Calculated properties

Task: estimate the DFT (r2SCAN) result for monoclinic ZrCu2Ca2S5 [C2/m].
Answer: hole eff. mass (b direction) 0.47 m_e, m* of holes at 2° from the c-axis 1.3 m_e and effective mass of holes at 2° to the bc-plane normal 2.8 m_e

Task: estimate the DFT (r2SCAN) result for tetragonal YLaF6 [P4_2/m].
Answer: ab-plane hole mass 12 m_e and hole eff. mass (c direction) 2.3 m_e

Task: estimate the r2SCAN+rVV10 result for C11H13ClN2O2 [P21].
Answer: hole eff. mass (b direction) 2.2 m_e

Q: What does r2SCAN+rVV10 give for Y3SeBr4Cl3 [P3m1]?
A: The ab-plane hole mass is 19 m_e and the hole eff. mass (c direction) is 2.5 m_e.

Q: What does DFT (r2SCAN) give for hexagonal RuMg2NaH7 [P6_3/mmc]?
A: The ab-plane hole mass is 15 m_e and the hole eff. mass (c direction) is 29 m_e.

Q: What does r2SCAN+rVV10 give for trigonal UAgI6 [P-31m]?
A: The ab-plane hole mass is 2.7 m_e and the hole eff. mass (c direction) is 1.4 m_e.

Q: What does DFT (r2SCAN) give for monoclinic BiBaO2F [P2_1/m]?
A: The hole effective mass at 11° from the a axis is 1.3 m_e, the hole eff. mass (b direction) is 1.7 m_e and the effective mass of holes at 11° to the ab-plane normal is 2.6 m_e.

Task: estimate the DFT (r2SCAN) result for trigonal RbHoSe2O8 [P-3].
Answer: ab-plane hole mass 9.2 m_e and hole eff. mass (c direction) 13 m_e

Q: What does DFT (r2SCAN) give for orthorhombic InNa5O4 [Pmmn]?
A: The effective hole mass parallel to a is 4.7 m_e, the hole eff. mass (b direction) is 10 m_e and the hole eff. mass (c direction) is 21 m_e.

Task: estimate the DFT (r2SCAN) result for AlPO4 [C2].
Answer: effective mass of holes at 6° to the bc-plane normal 13 m_e, hole eff. mass (b direction) 23 m_e and m* of holes at 6° from the c-axis 30 m_e

Task: estimate the DFT (r2SCAN) result for tetragonal Al2BeS4 [I-4].
Answer: ab-plane hole mass 1.1 m_e and hole eff. mass (c direction) 2.6 m_e

Task: estimate the r2SCAN+rVV10 result for NOClF4 [I4cm].
Answer: ab-plane hole mass 7.5 m_e and hole eff. mass (c direction) 22 m_e

Task: estimate the r2SCAN+rVV10 result for rhombohedral MgCa3Br8 [R-3m].
Answer: ab-plane hole mass 2.9 m_e and hole eff. mass (c direction) 0.58 m_e

Q: What does r2SCAN+rVV10 give for monoclinic RuSe2Br6 [C2/m]?
A: The hole eff. mass (c direction) is 1.5 m_e, the hole eff. mass (b direction) is 1.6 m_e and the hole effective mass along a* is 2.3 m_e.

Q: What does r2SCAN+rVV10 give for orthorhombic NH4MgPO4·6H2O [Pmn2_1]?
A: The hole eff. mass (b direction) is 7.0 m_e and the effective hole mass parallel to a is 47 m_e.

Q: What does r2SCAN+rVV10 give for rhombohedral In2YRbCl6 [R3]?
A: The ab-plane hole mass is 3.9 m_e and the hole eff. mass (c direction) is 2.6 m_e.